Computed values

Q: What does PBEsol+DMFT at 600 K, paramagnetic give for RuVO4 in Cmmm, orthorhombic (double counting: following, kelvin: 600)?
A: The paramagnet's gap by DMFT is 0.0 eV, the mass enhancement by DMFT is 1.6, the electronic heat capacity coefficient γ by DMFT, per formula unit is 19.9 mJ/(mol K²), the paramagnet's largest lasting local moment along one axis by DMFT is 0.5 μB and the largest instantaneous local moment along one axis by DMFT is 1.51 μB.

Q: What does PBEsol+DMFT at 600 K, paramagnetic give for CaTi2O4 in Cmcm (double counting: following, kelvin: 600)?
A: The paramagnet's gap by DMFT is 0.0 eV, the mass enhancement by DMFT is 1.5, the electronic heat capacity coefficient γ by DMFT, per formula unit is 10.8 mJ/(mol K²), the paramagnet's largest lasting local moment along one axis by DMFT is 0.2 μB and the largest instantaneous local moment along one axis by DMFT is 1.33 μB.

Task: estimate the PBEsol+DMFT at 600 K with a fixed double counting, paramagnetic result for LaMn4Sn2 in P42/mnm (double counting: fixed, kelvin: 600).
Answer: paramagnet's gap by DMFT 0.0 eV, paramagnet's largest lasting local moment along one axis by DMFT 3.7 μB and largest instantaneous local moment along one axis by DMFT 3.78 μB

Task: estimate the PBEsol+DMFT at 600 K with J = 0.5 eV, paramagnetic result for LaFeBr in P-3m1, trigonal (j: 0.5, double counting: following, kelvin: 600).
Answer: paramagnet's gap by DMFT 0.0 eV, mass enhancement by DMFT 1.6, electronic heat capacity coefficient γ by DMFT, per formula unit 12.4 mJ/(mol K²), paramagnet's largest lasting local moment along one axis by DMFT 0.5 μB and largest instantaneous local moment along one axis by DMFT 1.75 μB

Task: estimate the PBEsol+DMFT at 1200 K with a fixed double counting, paramagnetic result for Mn9Be5Si13 in I4mm (double counting: fixed, kelvin: 1200).
Answer: paramagnet's gap by DMFT 0.0 eV, mass enhancement by DMFT 1.3, electronic heat capacity coefficient γ by DMFT, per formula unit 28.5 mJ/(mol K²), paramagnet's largest lasting local moment along one axis by DMFT 0.3 μB and largest instantaneous local moment along one axis by DMFT 1.74 μB

Q: What does PBEsol+DMFT at 600 K with a fixed double counting, paramagnetic give for ScNi4As2 in P42/mnm (double counting: fixed, kelvin: 600)?
A: The paramagnet's gap by DMFT is 0.0 eV, the mass enhancement by DMFT is 1.4, the electronic heat capacity coefficient γ by DMFT, per formula unit is 12.3 mJ/(mol K²), the paramagnet's largest lasting local moment along one axis by DMFT is 0.1 μB and the largest instantaneous local moment along one axis by DMFT is 0.99 μB.

Q: What does PBEsol+DMFT at 600 K with U = 5.8 eV, paramagnetic give for scacchite (MnCl2) in R-3m, rhombohedral (u: 5.8, double counting: following, kelvin: 600)?
A: The paramagnet's gap by DMFT is 5.3 eV, the paramagnet's largest lasting local moment along one axis by DMFT is 4.9 μB and the largest instantaneous local moment along one axis by DMFT is 4.87 μB.

Task: estimate the PBEsol+DMFT at 600 K with a fixed double counting, paramagnetic result for CaCo12B6 in R-3m, rhombohedral (double counting: fixed, kelvin: 600).
Answer: paramagnet's gap by DMFT 0.0 eV, mass enhancement by DMFT 1.7, electronic heat capacity coefficient γ by DMFT, per formula unit 118.5 mJ/(mol K²), paramagnet's largest lasting local moment along one axis by DMFT 0.4 μB and largest instantaneous local moment along one axis by DMFT 1.50 μB